## ML WS2/Ir (110) interface
r2SCAN+rVV10 results
rigid work of separation: 1.72 J/m2
interface distance d: 2.18 angstrom
WF of the contact: 4.89 eV